Within r²SCAN, ZrNi4Zn (F-43m) is found to have a unit cell volume (24 atoms) of 302.4 Å³. orthorhombic CaSiN2 was studied in r²SCAN+D3, where its unit cell volume equals 761.6 Å³ and its number of atoms in the cell equals 64. ordered GeSe0.5S1.5 (Pc) was studied in r²SCAN, where its unit cell volume (12 atoms) equals 300.1 Å³. TiNi2AuZn2 (P4mm) was studied in PET-OMat-S (machine-learned potential), where its unit cell volume (Z = 1) equals 82.93 Å³. ordered ZnSn0.5Si0.25Ge0.25O3 (R3) was studied in r²SCAN, where its unit cell volume (hexagonal axes, 60 atoms) equals 604.3 Å³. Within WC, AuGaS2 (R-3m) is found to have a unit cell volume (hexagonal axes) of 242.0 Å³ and a number of formula units Z of 3. D023 ZrAl3 was studied in PET-OMat-S (machine-learned potential), where its unit cell volume (Z = 4) equals 279.3 Å³. Within PET-OMat-S+D3(BJ) (machine-learned potential), InGaCl6 (C2) is found to have a unit cell volume of 401.3 Å³ and a number of formula units Z of 2. Ni2CoAl3 (P4/mmm) was studied in r²SCAN, where its unit cell volume equals 69.38 Å³, its number of atoms in the cell equals 6 and its volume per atom equals 11.56 Å³. Within HSE, LaY3Ag4Te8 (P1) is found to have a unit cell volume of 493.0 Å³ and a number of atoms in the cell of 16. K3Au3Bi2 (P-6m2) was studied in GGA-PBEsol, where its unit cell volume equals 230.8 Å³ and its number of atoms in the cell equals 8. Within GFN1-xTB (tight binding), ordered In0.125Ga0.625Al0.25As (R3m) is found to have a unit cell volume (hexagonal axes, 48 atoms) of 1131 Å³. Within WC, CuInNF (P3m1) is found to have a unit cell volume of 61.00 Å³, a number of formula units Z of 1 and a volume per atom of 15.25 Å³. Within GGA-PBEsol, Hf4BN3 (Pm-3m) is found to have a unit cell volume of 95.06 Å³, a number of atoms in the cell of 8 and a volume per atom of 11.88 Å³. NaBiS2 (R-3m) was studied in GGA-PBEsol, where its unit cell volume (hexagonal axes, Z = 3) equals 281.2 Å³. Within Stillinger-Weber (force field), HgCd5Se2Te4 (P3m1) is found to have a unit cell volume (Z = 1) of 382.2 Å³.